First-principles data

| crystal | space group | method | result |
|---|---|---|---|
| InTl₄SbCl₁₂ | #123 | r2SCAN+rVV10 | Sb 5s PDOS per atom integrated over occupied states 1.3; centroid of the occupied Sb 5s PDOS (E_VBM = 0) -10.61 eV; Sb 5p PDOS per atom integrated over occupied states 2.2; Cl 3p PDOS per atom integrated over occupied states 5.4; centroid of the occupied Cl 3p PDOS (E_VBM = 0) -1.61 eV |
| C14H8Cu2N6O | C2/c | r2SCAN+rVV10 | Cu 3d PDOS per atom integrated over occupied states 9.6; centroid of the occupied Cu 3d PDOS (E_VBM = 0) -1.01 eV; C 2p PDOS per atom integrated over occupied states 2.5; centroid of the occupied C 2p PDOS (E_VBM = 0) -5.99 eV; O 2p PDOS per atom integrated over occupied states 3.8; centroid of the occupied O 2p PDOS (E_VBM = 0) -7.76 eV |
| C₈H₄O₈Pb₂ | #2 | r2SCAN+rVV10 | Pb 6s PDOS per atom integrated over occupied states 1.9; centroid of the occupied Pb 6s PDOS (E_VBM = 0) -5.19 eV; Pb 6p PDOS per atom integrated over occupied states 0.9; centroid of the occupied Pb 6p PDOS (E_VBM = 0) -3.70 eV; H 1s PDOS per atom integrated over occupied states 0.7; centroid of the occupied H 1s PDOS (E_VBM = 0) -5.29 eV |
| MnMgP₂O₇ | #5 | r2SCAN+U | Mn 3d PDOS per atom integrated over occupied states 5.2; centroid of the occupied Mn 3d PDOS (E_VBM = 0) -2.16 eV; P 3p PDOS per atom integrated over occupied states 1.1; centroid of the occupied P 3p PDOS (E_VBM = 0) -6.56 eV; O 2p PDOS per atom integrated over occupied states 5.1; centroid of the occupied O 2p PDOS (E_VBM = 0) -4.08 eV |
| Fe₂Yb₂LiN₃ | #15 | r2SCAN | Yb 5d PDOS per atom integrated over occupied states 1.4; centre of gravity of the occupied Yb 5d states with respect to the Fermi energy -3.71 eV; Yb 4f PDOS per atom integrated over occupied states 13.6; centre of gravity of the occupied Yb 4f states with respect to the Fermi energy -0.33 eV; Fe 3d PDOS per atom integrated over occupied states 6.4; centre of gravity of the occupied Fe 3d states with respect to the Fermi energy -3.49 eV |
| Al₂TlCsCl₈ | #148 | r2SCAN+rVV10 | Cl 3p PDOS per atom integrated over occupied states 5.5; centroid of the occupied Cl 3p PDOS (E_VBM = 0) -1.59 eV |
| Bi₃GaCa₃ | #62 | r2SCAN+rVV10 | Ga 4s PDOS per atom integrated over occupied states 1.2; centre of gravity of the occupied Ga 4s states with respect to the Fermi energy -6.84 eV; Ga 4p PDOS per atom integrated over occupied states 2.1; Bi 6s PDOS per atom integrated over occupied states 1.8; centre of gravity of the occupied Bi 6s states with respect to the Fermi energy -10.86 eV; Bi 6p PDOS per atom integrated over occupied states 4.4 |
| GaPd₅La₂ | #107 | r2SCAN | Ga 4s PDOS per atom integrated over occupied states 1.2; centre of gravity of the occupied Ga 4s states with respect to the Fermi energy -7.07 eV; Ga 4p PDOS per atom integrated over occupied states 2.2; centre of gravity of the occupied Ga 4p states with respect to the Fermi energy -2.59 eV |
| ordered GeTe₀.₅S₀.₅ | #11 | r2SCAN | Ge 4s PDOS per atom integrated over occupied states 1.9; centroid of the occupied Ge 4s PDOS (E_VBM = 0) -7.29 eV; Ge 4p PDOS per atom integrated over occupied states 2.0; Te 5s PDOS per atom integrated over occupied states 1.8; centroid of the occupied Te 5s PDOS (E_VBM = 0) -11.36 eV; Te 5p PDOS per atom integrated over occupied states 4.1 |
| SnZn₂Sc₂ | #127 | r2SCAN | Sc 3d PDOS per atom integrated over occupied states 2.0; centre of gravity of the occupied Sc 3d states with respect to the Fermi energy -1.50 eV; Zn 3d PDOS per atom integrated over occupied states 9.9; centre of gravity of the occupied Zn 3d states with respect to the Fermi energy -7.60 eV; Sn 5s PDOS per atom integrated over occupied states 1.5; centre of gravity of the occupied Sn 5s states with respect to the Fermi energy -8.06 eV |
| Y₃LaTl₄Te₈ | #166 | r2SCAN+rVV10 | Tl 6s PDOS per atom integrated over occupied states 1.9; centroid of the occupied Tl 6s PDOS (E_VBM = 0) -5.32 eV; Tl 6p PDOS per atom integrated over occupied states 1.0; La 5d PDOS per atom integrated over occupied states 1.9; La 4f PDOS per atom integrated over occupied states 0.2; centroid of the occupied La 4f PDOS (E_VBM = 0) -1.82 eV |
| Y2ZnSb | Amm2 | r2SCAN+rVV10 | Y 4d PDOS per atom integrated over occupied states 2.3; centre of gravity of the occupied Y 4d states with respect to the Fermi energy -1.77 eV; Zn 3d PDOS per atom integrated over occupied states 9.9; centre of gravity of the occupied Zn 3d states with respect to the Fermi energy -7.30 eV; Sb 5s PDOS per atom integrated over occupied states 1.5; centre of gravity of the occupied Sb 5s states with respect to the Fermi energy -10.14 eV |